Formula & Symmetry & Method & Result \\
\hline
Sr2ScAlSe5 & No. 36 & r2SCAN + spin-orbit coupling & intrinsic σ/τ along the a axis at 900 K 0.00015 ×10¹⁸ per Ω m s; b-axis electrical conductivity per relaxation time σ/τ of the undoped material at 900 K 4.2e-05 ×10¹⁸ per Ω m s; intrinsic c-axis conductivity per unit relaxation time (σ_c/τ) at T = 900 K 6.3e-05 ×10¹⁸ per Ω m s \\
Th3P4 & No. 220 & HSE06 + spin-orbit coupling & σ/τ (undoped, 300 K) 7.9e-05 ×10¹⁸ per Ω m s; σ/τ (undoped, 600 K) 0.046 ×10¹⁸ per Ω m s; σ/τ (undoped, 900 K) 0.48 ×10¹⁸ per Ω m s \\